Simulation summary

- Sc2PtAu (space group P4/mmm), wavelength: 633, thickness: 10: DFT (PBEsol) b* 26, CIELAB chroma 29, flat-surface solar absorptance 39 %, luminous transmittance in daylight (10 nm film) 61 %, width of the photon-energy range with indefinite permittivity 0.00 eV, 633 nm reflectivity contrast between light polarizations 1 points
- ordered AuGa0.5Al1.5 (space group Pn-3m), wavelength: 633, thickness: 10: DFT (PBEsol) b* -14, CIELAB chroma 15, flat-surface solar absorptance 31 %, luminous transmittance in daylight (10 nm film) 28 %, width of the photon-energy range with indefinite permittivity 0.00 eV, 633 nm reflectivity contrast between light polarizations 0 points
- LiSnSb (space group F-43m), wavelength: 210, thickness: 10: DFT (r2SCAN) b* 1, CIELAB chroma 1, flat-surface solar absorptance 13 %, T_vis (10 nm film) 20 %, width of the photon-energy range with indefinite permittivity 0.00 eV
- SrZnBi2 (space group I4/mmm), wavelength: 677, thickness: 10: DFT (r2SCAN) b* -10, CIELAB chroma 11, flat-surface solar absorptance 48 %, luminous transmittance in daylight (10 nm film) 28 %, width of the photon-energy range with indefinite permittivity 1.09 eV, 677 nm reflectivity contrast between light polarizations 12 points
- MgIrSn (space group F-43m), wavelength: 633, thickness: 10: DFT (PBEsol) b* 5, CIELAB chroma 5, flat-surface solar absorptance 33 %, luminous transmittance in daylight (10 nm film) 33 %, width of the photon-energy range with indefinite permittivity 0.00 eV, 633 nm reflectivity contrast between light polarizations 0 points
- TiMoRe (space group P-3m1), wavelength: 633, thickness: 10: DFT (PBEsol) b* 5, CIELAB chroma 5, flat-surface solar absorptance 34 %, luminous transmittance in daylight (10 nm film) 14 %, width of the photon-energy range with indefinite permittivity 0.00 eV, 633 nm reflectivity contrast between light polarizations 2 points